Task: estimate the DFT (r2SCAN) result for CrNa₃Sc₃Se₈ (space group No. 166).
Answer: Vzz at the Na nucleus -0.40 ×10²¹ V/m², Na-site field-gradient asymmetry parameter 0.14, magnitude of the Na quadrupole coupling constant 0.997 MHz, highest pure quadrupole resonance frequency of sodium 0.500 MHz, Vzz at the Sc nucleus 0.61 ×10²¹ V/m² and Sc-site field-gradient asymmetry parameter 0.47

Q: What does r2SCAN+rVV10 give for CrS₈W₃ (space group No. 187) (at 300 K)?
A: The median phonon group velocity (heat-carrying modes, minimum-κ direction) is 1.3 km/s and the median lifetime of heat-carrying phonons along the direction of lowest thermal conductivity is 96 ps.

Q: What does r2SCAN+U and HSE06 give for La₂MnO₆Zn (space group No. 12)?
A: The wavenumber ν̃ of the most intense IR line is 423 cm⁻¹, the IIR of the strongest band is 1209 km/mol, the total infrared absorption intensity is 9755 km/mol and the highest polar longitudinal optical phonon frequency is 698 cm⁻¹.

Task: estimate the r2SCAN+rVV10 result for Ag₂CaCl₉Cs₃ (space group No. 164).
Answer: partial DOS of Ag 4d states at EF per eV and Ag atom 0.82, partial DOS of Ca 3d states at EF per eV and Ca atom 0.072 and partial DOS of Cl 3p states at EF per eV and Cl atom 0.32

Task: estimate the DFT (r2SCAN) result for Ge5Se6 (space group C2/m).
Answer: mean imaginary part of the interband dielectric function from 800 to 2500 nm 16

Task: estimate the DD-r2SCANH result for O₈PSbSc₂ (space group No. 65).
Answer: calculated VBM–CBM gap 3.71 eV

Task: estimate the DFT (r2SCAN) result for Sn₃SrTi (space group No. 194).
Answer: partial DOS of Sr 4d states at EF per eV and Sr atom 0.14, partial DOS of Ti 3d states at EF per eV and Ti atom 1.25, partial DOS of Sn 5s states at EF per eV and Sn atom 0.013 and partial DOS of Sn 5p states at EF per eV and Sn atom 0.33

Task: estimate the r2SCAN with HSE06 band edges result for Vac_{In} in CrVO4-type indium phosphate (space group No. 63) (in the growth that favours it most) (remark: further charges may be stable).
Answer: formation energy E_f of the defect with charge +1 for a Fermi level at the top of the valence band 6.70 eV, formation energy E_f of the defect with charge -1 for a Fermi level at the top of the valence band 7.16 eV, formation energy E_f of the defect with charge -2 for a Fermi level at the top of the valence band 8.37 eV and formation energy E_f of the defect with charge -3 for a Fermi level at the top of the valence band 11.33 eV

Task: estimate the DFT (PBEsol) result for AlAs₂Ga₂P (space group No. 119) (+1.6% biaxial strain in the (001) plane, other dimensions held).
Answer: calculated VBM–CBM gap 1.00 eV

Q: What does hybrid DFT (HSE06) give for TaAu6Al (space group P4/mmm) (on the lattice of TaPt6Al)?
A: The average DOS within approximately ±0.2 eV of the Fermi level is 0.356 states/eV per atom.

Task: estimate the DFT (r2SCAN) result for B₃Ba₅BrO₉ (space group No. 20).
Answer: distance to the convex hull 0.0 meV/atom, E_coh 6.10 eV atom⁻¹ and mass density 4.96 g/cm³

Task: estimate the DFT (r2SCAN) result for BPd₄Pt₂ (space group No. 70).
Answer: DOS(EF) (with SOC) 0.75 per eV per atom

Task: estimate the r2SCAN shifted to the HSE06 gap result for K₂O₄Rb₂Ru (space group No. 12).
Answer: n(0) 1.90, ε_inf 3.62, n at 589 nm 2.07, Δn(λ → ∞) 0.304, Δn at 589 nm 0.427 and direct optical absorption onset E_onset at 1 μm⁻¹ 2.13 eV

Q: What does DD-RSH-CAM give for AgAlS₂ (silver aluminum sulfide) (space group No. 156)?
A: The calculated direct gap Eg,dir is 3.215 eV.
Experimentally, AgAlS2 (chalcopyrite, I-42d) has a band gap of 3.13 eV.

Q: What does r2SCAN+rVV10 give for K2HgSnS4 (space group C2)?
A: The K 3p electron count per atom (filled states) is 6.0, the occupied K 3p band centre relative to the VBM is -13.08 eV, the Hg 5d electron count per atom (filled states) is 9.9, the occupied Hg 5d band centre relative to the VBM is -6.34 eV, the Sn 5s electron count per atom (filled states) is 1.2 and the occupied Sn 5s band centre relative to the VBM is -8.05 eV.

Q: What does DFT (r2SCAN) give for the (10-2) surface of NaLa2RuO6 (space group P21/c)?
A: The surface energy is 1.06 J m-2.

Q: What does DFT (r2SCAN) give for LiMnO₄ (lithium permanganate) (space group No. 63)?
A: The rms atomic displacement of lithium per Cartesian direction at 298 K is 0.142 angstrom, the rms atomic displacement of manganese per Cartesian direction at 298 K is 0.098 angstrom and the rms atomic displacement of oxygen per Cartesian direction at 298 K is 0.127 angstrom.

Q: What does r2SCAN+rVV10 give for Ag₂AuTe₅ (space group No. 12)?
A: The dNN(Ag–Te) is 2.73 angstrom and the dNN(Au–Te) is 2.79 angstrom.

Q: What does r2SCAN+rVV10 give for Hf₂O₆Sn (space group No. 14)?
A: The formation energy from the elements is -3.18 eV atom⁻¹.

Task: estimate the DFT (r2SCAN) result for F₇PaTl₂ (space group No. 15).
Answer: distance to the convex hull 0.0 meV/atom, E_coh 4.96 eV atom⁻¹, mass density 7.72 g/cm³ and spin-orbit-corrected formation energy per atom -3.257 eV atom⁻¹

Task: estimate the HSE06, on the structure from r2SCAN+U, of the electrons alone, at long wavelengths result for CoMg₂O₄ (space group No. 91).
Answer: n 2.131 and refractive index anisotropy (Δn) 0.012

Task: estimate the DFT (PBEsol) result for NaH (space group P63/mmc).
Answer: static dielectric constant 10.2

Task: estimate the DFT (r2SCAN) result for the (001) face of Ag₄Sc₅Si₆ (space group No. 71) (Sc-terminated, with 2 Ag beneath).
Answer: outward relaxation of surface Sc atoms relative to the slab center -0.22 angstrom

Q: What does r2SCAN+DMFT at 600 K with a fixed double counting give for GeMn₄ (space group No. 87) (double counting: fixed, kelvin: 600)?
A: The magnetic-ion share of the DMFT DOS at the gap edge where that share is smaller (0 if gapless or if a wide band sets the gap) is 0.00 %.